orthorhombic Al3B2P5 (Imm2, No. 44) was studied in LDA, where its theoretical energy gap equals 0.35 eV. Within r2SCAN+rVV10, the tantalum disilicide (0001) [P6_422]/MgB9N(0001) [R-3m] interface (remark: this method failed a lab check: work of separation) is found to have a work of separation (WoS) of 3.39 J/m^2. Within PBEsol, rhombohedral SnLa2BaO6 (R3, No. 146) (uniaxial [0001] strain of +3%) is found to have a softest optical mode frequency at q = 0 (negative if unstable) of 73.40 cm⁻¹, a relative permittivity ε_r (electronic contribution, averaged over directions) of 4.364, a long-wavelength index of refraction (isotropic average) of 2.089 and a birefringence (n_e − n_o) of -0.064. Within r²SCAN, the (10-10) face of trigonal Al13Ba7 (P-3m1, No. 164) (Ba3Al-terminated, with 2 Al beneath and, on the other side, terminated by 2 Al, with Ba2Al3, 2 Al and Ba2Al3 beneath) is found to have an average surface energy of the two slab faces of 0.68 J/m^2 and a tensile surface stress averaged over both faces and all in-plane directions of 0.5 N/m. Within r2SCAN+rVV10, monoclinic KLi2O3H3 (P2_1/m, No. 11) is found to have an average atomic basin volume of potassium from Bader analysis of 18.3 Å^3, an average atomic basin volume of lithium from Bader analysis of 2.9 Å^3, an average atomic basin volume of oxygen from Bader analysis of 17.4 Å^3 and an average atomic basin volume of hydrogen from Bader analysis of 2.1 Å^3. monoclinic Bi2CuLiSe4 (P2/m, No. 10) was studied in PET-OMat-S (machine-learned potential), where its average volume per atom equals 23.4 A^3/atom. Within r²SCAN, rhombohedral ordered Sc0.5Ga0.5N (R-3m, No. 166) (uniaxial [11-20] strain of +0.8%) is found to have a strain energy per atom of 0.532 meV/atom and a σ (uniaxial, tension positive) of 2.346 GPa. Within HSE06, tetragonal Np2KCs2S7 (I4/mmm, No. 139) is found to have a theoretical energy gap of 0.00 eV. Within r²SCAN, Rb2PbO3 (Cmc21) is found to have an electron polaron coupling constant α of 2.56, an electron polaron binding energy of 99 meV, an e⁻ polaron eff. mass of 0.82 m0, a Fröhlich electron-phonon coupling parameter for holes of 10.5 and an effective LO phonon energy ħω_LO of 38 meV. Within r²SCAN, substitutional Ge on the Si site at the WSi2(110)/Si(111) interface (1.95 x 10^14 cm^-2) (remark: the contact is strongly strained; an idealized interface; this method failed its lab check) is found to have an interface segregation energy E_seg with respect to bulk Si of -0.04 eV, an energy of segregation to the interface from within WSi2 of -0.93 eV and a partition energy in WSi2 relative to Si of 0.88 eV. Within r2SCAN+U, triclinic V2LuO6 (P-1, No. 2) is found to have a stiffness matrix element C44 of 80.0 GPa, a stiffness matrix element C55 of 67.2 GPa, a stiffness matrix element C66 of 81.6 GPa, a stiffness matrix element C14 of 13.7 GPa, a stiffness matrix element C15 of 3.1 GPa and a stiffness matrix element C16 of 5.2 GPa. Sn_In in cubic ordered In0.75Al0.25As (P-43m, No. 215) (at the chemical potential limit most favorable to the defect) was studied in r2SCAN+rVV10 with HSE06 band edges (remark: further charges may be stable), where its formation energy in the +1 charge state with the Fermi level at the valence band maximum equals -0.63 eV and its formation energy in the 0 charge state with the Fermi level at the valence band maximum equals 0.40 eV.